First-principles data

BaMg$_{2}$In$_{2}$N$_{4}$ (space group P4/m, no. 83) by PET-MAD, harmonic, on a structure that the potential relaxed and DFT didn't -> ratio of the lowest phonon gap's upper edge to its lower (1 if there is no gap) by a learned potential 1.16, zero-point energy by a learned potential 57.1 meV per atom, vibrational entropy at 298 K by a learned potential 209.7 J/(mol K)
ScMn$_{2}$P$_{2}$ (space group I4/mmm, no. 139) by PBEsol+DMFT -> electronic heat capacity coefficient γ 20.840 mJ/(mol K²)